{"compound": "Ba8GeW16O51(TeO3)7", "space_group": "Cm", "method": "r²SCAN", "total spin moment per formula unit [μB]": 0.00}